Computed values

Formula & Space group & Method & Result \\
\hline
triclinic Y$_6$RhBr$_{10}$ & P$\bar{1}$, No. 2 & r2SCAN+rVV10 & m(Rh) -0.06 μ_B \\
TiTa4Mo & C2/m & DFT-r2SCAN & position of the reflectivity dip 520 nm; reflectance at the local minimum of the reflection spectrum 46 % \\